With DFT-r2SCAN, we obtain for the HfSn/InP (100) metal-semiconductor junction an interfacial energy of 0.16 J/m^2.
With DFT-r2SCAN, we obtain for Y2In on Ge(110) an interfacial energy of -1.28 J/m^2.
With DFT-r2SCAN, we obtain for the Au3Zn/β-Ga2O3 (100) metal-semiconductor junction an interfacial energy of 1.32 J/m^2.
With DFT-r2SCAN, we obtain for the Ti3Ga/InAlAs2 (001) metal-semiconductor junction an interfacial energy of -0.01 J/m^2.
Calculations on the TiGa3/N-terminated diamond (111) metal-semiconductor junction with DFT-r2SCAN yield an interfacial energy of 4.49 J/m^2.
Calculations on the ReO3/ZnO (000-1) metal-semiconductor junction with DFT-r2SCAN yield an interfacial energy of 0.86 J/m^2.
With DFT-r2SCAN, we obtain for the YPd3/6H-SiC (000-1) metal-semiconductor junction an interfacial energy of 1.10 J/m^2.
Calculations on VB2 on AlAs(001) with DFT-r2SCAN yield an interfacial energy of 2.02 J/m^2.